DFT results

- CdSnZn2Te4 (space group C2/m): AM05 density of states within about 0.2 eV of the Fermi level 0.172 states/eV per atom
- HfZrMn4 (space group F-43m), +1% uniaxial strain along [110]: TM density of states within about 0.2 eV of the Fermi level 0.914 states/eV per atom, spin polarisation near the Fermi level 40.27 %, largest spin moment on one atom 1.129 μB
- CoAu2Nb (space group P4/mmm, #123): LDA density of states within about 0.2 eV of the Fermi level 1.543 states/eV per atom, mean Fermi velocity 1.893 10⁵ m/s, spin polarisation near the Fermi level 24.64 %, largest spin moment on one atom 0.863 μB
- Ti4ZnInN2 (space group P-6m2), -3% uniaxial strain along [1-100]: LDA (VWN) density of states within about 0.2 eV of the Fermi level 0.493 states/eV per atom
- SnIn2GeP4 (space group Fmm2), +1.5% biaxial strain in the (001) plane: r²SCAN density of states within about 0.2 eV of the Fermi level 0.089 states/eV per atom, energy relative to the unstrained cell 3.269 meV/atom, mean in-plane stress, positive in tension 1.483 GPa
- LiPd5 (space group Cmmm, #65): r²SCAN density of states within about 0.2 eV of the Fermi level 1.093 states/eV per atom
- Si7C (space group Pm), at 7.5 GPa: r²SCAN density of states within about 0.2 eV of the Fermi level 0.062 states/eV per atom
- In4PdIrBa2 (space group Amm2, #38), (110) surface, slab thickness = 9.8 Å: PBEsol density of states within about 0.2 eV of the Fermi level 0.594 states/eV per atom
- CoSi2 (space group P6/mmm, #191): LDA density of states within about 0.2 eV of the Fermi level 0.960 states/eV per atom, mean Fermi velocity 3.683 10⁵ m/s
- Fe4TiMg (space group F-43m, #216), -0.5% strain applied along the [111] axis: PBEsol (remark: doubtful) density of states within about 0.2 eV of the Fermi level 0.737 states/eV per atom, spin polarisation near the Fermi level 23.44 %, largest spin moment on one atom 1.537 μB, magnetocrystalline anisotropy (positive for an easy axis) 0.000 meV/atom, magnetocrystalline anisotropy per volume (positive for an easy axis) 0.006 MJ/m³, orbital moment of the most magnetic element 0.035 μB
- NiCo2Mo3Si3 (space group P3m1, #156), (11-20) surface, slab thickness = 5.7 Å: r²SCAN density of states within about 0.2 eV of the Fermi level 0.767 states/eV per atom
- TiTaC (space group Pmmn, #59): SCAN+rVV10 density of states within about 0.2 eV of the Fermi level 0.566 states/eV per atom
- TaTiMoPd (space group P4mm), +4.5% shear strain between [100] and [001]: LDA density of states within about 0.2 eV of the Fermi level 0.773 states/eV per atom, mean Fermi velocity 3.488 10⁵ m/s, energy relative to the unstrained cell 6.323 meV/atom, shear stress 2.915 GPa
- Ag2AuTe2 (space group C2/m, #12): r²SCAN density of states within about 0.2 eV of the Fermi level 0.233 states/eV per atom
- TaCoNiTi (space group F-43m): MS2 density of states within about 0.2 eV of the Fermi level 0.821 states/eV per atom, mean Fermi velocity 2.185 10⁵ m/s, spin polarisation near the Fermi level -12.81 %, largest spin moment on one atom 1.483 μB
- AgPd2V (space group P4/mmm, #123): HSE06 density of states within about 0.2 eV of the Fermi level 0.475 states/eV per atom, mean Fermi velocity 6.712 10⁵ m/s